DFT results

Crystal	Space group	Case	Method	Remark	Binding energy of one added H atom [eV]	Volume that one added H atom takes up [Å³]	Change of the cell's net moment with one H atom added [μB]
Ni₂₁Sn₂P₆	Fm-3m	H at an interstitial site	r2SCAN	-	-0.28	2.6	0.00
Nb₃Al₂C	P4₁32	H at an interstitial site	r2SCAN	-	-0.36	2.2	0.00
NaPrSe₂	R-3m	H at an interstitial site	r2SCAN+rVV10	4f moments left out	-1.67	0.0	1